Ca2GaN (P21/m, monoclinic) by r²SCAN -> Ca–N nearest-neighbor distance 2.39 Å, nearest-neighbour spacing d(Ga–Ga) 2.51 Å
V6Cr5Mn (Immm, orthorhombic) by r²SCAN -> V–Cr nearest-neighbor distance 2.54 Å, V–Mn nearest-neighbor distance 2.55 Å
C14H11NO4 (C2/c) by r2SCAN+rVV10 -> H–O nearest-neighbor distance 1.01 Å, H–N nearest-neighbor distance 1.02 Å, C–H nearest-neighbor distance 1.08 Å, C–O nearest-neighbor distance 1.24 Å, nearest-neighbour spacing d(C–C) 1.38 Å, C–N nearest-neighbor distance 1.38 Å
TlSnF7 (P21/c) by r²SCAN -> Sn–F nearest-neighbor distance 1.96 Å, Tl–F nearest-neighbor distance 2.17 Å